Calculated properties

Crystal & Space group & Theory & Result \\
\hline
La1 Ru1 Sn1 & Pnma & r2SCAN & main component V$_{zz}$ of the EFG tensor at La 21.6 ×10²¹ V/m²; electric field gradient asymmetry η at the lanthanum nucleus 0.08; La quadrupolar coupling magnitude 108 MHz; highest zero-field quadrupole resonance frequency of the La nuclei 23.1 MHz; main component V$_{zz}$ of the EFG tensor at Ru 15.6 ×10²¹ V/m²; electric field gradient asymmetry η at the ruthenium nucleus 0.37 \\
NH4FeBP2O8(OH) & P21/c & r2SCAN+U & main component V$_{zz}$ of the EFG tensor at N -0.76 ×10²¹ V/m²; electric field gradient asymmetry η at the nitrogen nucleus 0.97; N quadrupolar coupling magnitude 0.378 MHz; highest zero-field quadrupole resonance frequency of the N nuclei 0.375 MHz; main component V$_{zz}$ of the EFG tensor at Fe -2.29 ×10²¹ V/m²; electric field gradient asymmetry η at the iron nucleus 0.40 \\
C$_{16}$H$_{20}$Cu$_{2}$MgN$_{2}$O$_{22}$ & P$\bar{1}$ & r2SCAN+rVV10 & main component V$_{zz}$ of the EFG tensor at N -2.28 ×10²¹ V/m²; electric field gradient asymmetry η at the nitrogen nucleus 0.23; N quadrupolar coupling magnitude 1.13 MHz; highest zero-field quadrupole resonance frequency of the N nuclei 0.911 MHz; main component V$_{zz}$ of the EFG tensor at Cu -11.4 ×10²¹ V/m²; electric field gradient asymmetry η at the copper nucleus 0.35 \\
Hf3 Zn4 Zr1 & P4/mmm & r2SCAN & main component V$_{zz}$ of the EFG tensor at Zr -0.71 ×10²¹ V/m²; electric field gradient asymmetry η at the zirconium nucleus 0.00; Zr quadrupolar coupling magnitude 3.01 MHz; highest zero-field quadrupole resonance frequency of the Zr nuclei 0.902 MHz \\
Bi3 In5 O12 & Ia$\bar{3}$d & r2SCAN & main component V$_{zz}$ of the EFG tensor at Bi -12.8 ×10²¹ V/m²; electric field gradient asymmetry η at the bismuth nucleus 0.47; Bi quadrupolar coupling magnitude 130 MHz; highest zero-field quadrupole resonance frequency of the Bi nuclei 21.3 MHz; main component V$_{zz}$ of the EFG tensor at O 3.65 ×10²¹ V/m²; electric field gradient asymmetry η at the oxygen nucleus 0.46 \\
Ga1 Ni12 Zn3 & P4/mmm & r2SCAN & main component V$_{zz}$ of the EFG tensor at Ga -0.32 ×10²¹ V/m²; electric field gradient asymmetry η at the gallium nucleus 0.00; Ga quadrupolar coupling magnitude 1.33 MHz; highest zero-field quadrupole resonance frequency of the Ga nuclei 0.667 MHz \\
C$_{3}$H$_{5}$CuN$_{4}$S & P2$_{1}$/c & r2SCAN+rVV10 & main component V$_{zz}$ of the EFG tensor at Cu 6.89 ×10²¹ V/m²; electric field gradient asymmetry η at the copper nucleus 0.65; Cu quadrupolar coupling magnitude 36.6 MHz; highest zero-field quadrupole resonance frequency of the Cu nuclei 19.6 MHz; main component V$_{zz}$ of the EFG tensor at S -21.0 ×10²¹ V/m²; electric field gradient asymmetry η at the sulfur nucleus 0.81 \\
Ac1 F4 Fr1 & P4/mmm & r2SCAN & main component V$_{zz}$ of the EFG tensor at Fr -43.7 ×10²¹ V/m²; electric field gradient asymmetry η at the francium nucleus 0.00; main component V$_{zz}$ of the EFG tensor at Ac 17.9 ×10²¹ V/m²; electric field gradient asymmetry η at the actinium nucleus 0.00; main component V$_{zz}$ of the EFG tensor at F 1.87 ×10²¹ V/m²; electric field gradient asymmetry η at the fluorine nucleus 0.89 \\
In3 Sc3 Se8 Zr1 & R$\bar{3}$m & r2SCAN+rVV10 & main component V$_{zz}$ of the EFG tensor at Sc -0.50 ×10²¹ V/m²; electric field gradient asymmetry η at the scandium nucleus 0.90; Sc quadrupolar coupling magnitude 2.64 MHz; highest zero-field quadrupole resonance frequency of the Sc nuclei 0.517 MHz; main component V$_{zz}$ of the EFG tensor at In -2.98 ×10²¹ V/m² \\
Ga2 Mg1 Rh3 & P4/mmm & r2SCAN & main component V$_{zz}$ of the EFG tensor at Mg 0.44 ×10²¹ V/m²; electric field gradient asymmetry η at the magnesium nucleus 0.00; Mg quadrupolar coupling magnitude 2.11 MHz; highest zero-field quadrupole resonance frequency of the Mg nuclei 0.633 MHz; main component V$_{zz}$ of the EFG tensor at Ga -0.77 ×10²¹ V/m²; electric field gradient asymmetry η at the gallium nucleus 0.00 \\
Ge3 Rh4 Sb1 Y2 & P$\bar{4}$m2 & r2SCAN & main component V$_{zz}$ of the EFG tensor at Y 2.79 ×10²¹ V/m²; electric field gradient asymmetry η at the yttrium nucleus 0.15; main component V$_{zz}$ of the EFG tensor at Sb -14.0 ×10²¹ V/m²; electric field gradient asymmetry η at the antimony nucleus 0.00; Sb quadrupolar coupling magnitude 184 MHz; highest zero-field quadrupole resonance frequency of the Sb nuclei 55.1 MHz \\
Ag2 Fe1 O8 Rb1 V2 & P$\bar{3}$ & r2SCAN+U & main component V$_{zz}$ of the EFG tensor at Fe -0.41 ×10²¹ V/m²; electric field gradient asymmetry η at the iron nucleus 0.09; main component V$_{zz}$ of the EFG tensor at V -1.15 ×10²¹ V/m²; electric field gradient asymmetry η at the vanadium nucleus 0.01; V quadrupolar coupling magnitude 1.45 MHz; highest zero-field quadrupole resonance frequency of the V nuclei 0.310 MHz \\
Mg1 O1 Sc1 Zr2 & P4/mmm & r2SCAN & main component V$_{zz}$ of the EFG tensor at Sc -1.97 ×10²¹ V/m²; electric field gradient asymmetry η at the scandium nucleus 0.00; Sc quadrupolar coupling magnitude 10.5 MHz; highest zero-field quadrupole resonance frequency of the Sc nuclei 2.25 MHz; main component V$_{zz}$ of the EFG tensor at Mg -0.26 ×10²¹ V/m²; electric field gradient asymmetry η at the magnesium nucleus 0.00 \\
CuH$_{10}$C$_{10}$P$_{2}$O$_{2}$I & C2 & r2SCAN+rVV10 & main component V$_{zz}$ of the EFG tensor at Cu -3.63 ×10²¹ V/m²; electric field gradient asymmetry η at the copper nucleus 0.65; Cu quadrupolar coupling magnitude 19.3 MHz; highest zero-field quadrupole resonance frequency of the Cu nuclei 10.3 MHz; main component V$_{zz}$ of the EFG tensor at P -7.50 ×10²¹ V/m²; electric field gradient asymmetry η at the phosphorus nucleus 0.12 \\
ZnSO4 & F-43m & r2SCAN & main component V$_{zz}$ of the EFG tensor at Zn 0.00 ×10²¹ V/m²; main component V$_{zz}$ of the EFG tensor at S 0.00 ×10²¹ V/m²; main component V$_{zz}$ of the EFG tensor at O 16.2 ×10²¹ V/m²; electric field gradient asymmetry η at the oxygen nucleus 0.00; O quadrupolar coupling magnitude 10.0 MHz; highest zero-field quadrupole resonance frequency of the O nuclei 3.00 MHz \\
Be2 H6 Mg1 & Ibam & r2SCAN & main component V$_{zz}$ of the EFG tensor at Mg -0.13 ×10²¹ V/m²; electric field gradient asymmetry η at the magnesium nucleus 0.07; Mg quadrupolar coupling magnitude 0.627 MHz; highest zero-field quadrupole resonance frequency of the Mg nuclei 0.188 MHz; main component V$_{zz}$ of the EFG tensor at Be -0.22 ×10²¹ V/m²; electric field gradient asymmetry η at the beryllium nucleus 0.80 \\
CoRhPt & C2/m & r2SCAN & main component V$_{zz}$ of the EFG tensor at Rh 1.13 ×10²¹ V/m² \\
Co3 Ru1 Zr2 & P6$_{3}$/mmc & r2SCAN & main component V$_{zz}$ of the EFG tensor at Zr -0.48 ×10²¹ V/m²; electric field gradient asymmetry η at the zirconium nucleus 0.00; Zr quadrupolar coupling magnitude 2.05 MHz; highest zero-field quadrupole resonance frequency of the Zr nuclei 0.615 MHz; main component V$_{zz}$ of the EFG tensor at Co 0.44 ×10²¹ V/m²; electric field gradient asymmetry η at the cobalt nucleus 0.87 \\
Sc4MgC2Se & P-6m2 & r2SCAN & main component V$_{zz}$ of the EFG tensor at Mg -1.36 ×10²¹ V/m²; electric field gradient asymmetry η at the magnesium nucleus 0.00; Mg quadrupolar coupling magnitude 6.53 MHz; highest zero-field quadrupole resonance frequency of the Mg nuclei 1.96 MHz; main component V$_{zz}$ of the EFG tensor at C 0.49 ×10²¹ V/m²; electric field gradient asymmetry η at the carbon nucleus 0.00 \\
Cu1 Ir1 La2 O6 & C2/m & r2SCAN+U & main component V$_{zz}$ of the EFG tensor at La 13.0 ×10²¹ V/m²; electric field gradient asymmetry η at the lanthanum nucleus 0.74; La quadrupolar coupling magnitude 64.8 MHz; highest zero-field quadrupole resonance frequency of the La nuclei 13.1 MHz; main component V$_{zz}$ of the EFG tensor at Cu -15.5 ×10²¹ V/m²; electric field gradient asymmetry η at the copper nucleus 0.07 \\
Ag3 Mn1 Se4 Tl1 & P$\bar{4}$3m & r2SCAN+rVV10 & main component V$_{zz}$ of the EFG tensor at Tl 0.00 ×10²¹ V/m²; main component V$_{zz}$ of the EFG tensor at Ag -2.22 ×10²¹ V/m²; electric field gradient asymmetry η at the silver nucleus 0.00; main component V$_{zz}$ of the EFG tensor at Mn 0.00 ×10²¹ V/m²; main component V$_{zz}$ of the EFG tensor at Se 7.20 ×10²¹ V/m²; electric field gradient asymmetry η at the selenium nucleus 0.00 \\
Cu2Ag4Au5 & Pbam & r2SCAN & main component V$_{zz}$ of the EFG tensor at Cu 1.31 ×10²¹ V/m²; electric field gradient asymmetry η at the copper nucleus 0.61; Cu quadrupolar coupling magnitude 6.98 MHz; highest zero-field quadrupole resonance frequency of the Cu nuclei 3.70 MHz \\
La2 S6 Sc1 Y1 & P2$_{1}$/c & r2SCAN & main component V$_{zz}$ of the EFG tensor at Sc 1.33 ×10²¹ V/m²; electric field gradient asymmetry η at the scandium nucleus 0.70; Sc quadrupolar coupling magnitude 7.10 MHz; highest zero-field quadrupole resonance frequency of the Sc nuclei 1.44 MHz \\
Ag3 Cr2 O8 & Cmce & r2SCAN & main component V$_{zz}$ of the EFG tensor at Cr -0.79 ×10²¹ V/m²; electric field gradient asymmetry η at the chromium nucleus 0.22; Cr quadrupolar coupling magnitude 2.87 MHz; highest zero-field quadrupole resonance frequency of the Cr nuclei 1.45 MHz \\